First-principles data

According to r2SCAN+rVV10, CsPtAu2Ga4 (space group P4/mmm) has a magnetic moment per formula unit of 0.00 μB. According to r2SCAN, CuMgWMoO8 (space group P-1) has a net moment of 0.00 μB/formula unit.